Calculated properties

Ta4CuPtAl4 (No. 38) was studied in PET-OMat-S (machine-learned potential), where its unit cell volume equals 320.3 Å³ and its number of formula units Z equals 2.

zirconium monosulfide (No. 129) was studied in PBEsol, where its conventional cell volume (Z = 2) equals 69.12 Å³.

Within r2SCAN, TaRu3 (No. 62) is found to have a cell volume V of 233.1 Å³ and a number of atoms in the cell of 16.

Within PBEsol, PtSnS (No. 198) is found to have a volume of the conventional unit cell (Z = 4) of 228.2 Å³ and a volume per atom of 19.02 Å³.

Within r2SCAN, SrCaAg2Zn2 (No. 164) is found to have a cell volume V of 145.1 Å³, a number of formula units Z of 1 and a volume per atom of 24.18 Å³.

Within r2SCAN, LiMn2As2 (No. 71) is found to have a unit cell volume (Z = 2) of 213.4 Å³.

Within SevenNet-l3i5 (machine-learned potential), Ti3Bi (No. 194) is found to have a volume of the conventional unit cell (8 atoms) of 150.4 Å³.

Within r²SCAN+U, cobalt(II) orthoborate (No. 58) is found to have a cell volume V (Z = 2) of 209.7 Å³.

K2PrSbS4 (No. 4) was studied in r²SCAN+rVV10, where its cell volume V (16 atoms) equals 439.0 Å³.

Within PBEsol, Sc3Pt (Cmcm) is found to have a conventional cell volume of 335.3 Å³ and a number of formula units Z of 4.

Zn2AuInSe4 (No. 121) was studied in HSE06, where its cell volume equals 404.5 Å³ and its number of formula units Z equals 2.

Within PET-MAD-S 1.6 (machine-learned potential), CuBiSe2 (No. 160) is found to have a volume of the unit cell (hexagonal axes, Z = 3) of 325.9 Å³.

HfVZn2 (No. 156) was studied in r2SCAN, where its cell volume V (Z = 3) equals 192.7 Å³ and its volume per atom equals 16.06 Å³.

CaC2 (P2/m) was studied in r2SCAN, where its volume of the conventional unit cell (12 atoms) equals 200.9 Å³.

NaCl-type sodium bromide was studied in PBE+D3, where its cell volume V equals 210.4 Å³ and its number of atoms in the cell equals 8.

La3YO6 (Pm) was studied in MACE-MPA-0 (machine-learned potential), where its unit cell volume equals 159.1 Å³ and its number of formula units Z equals 1.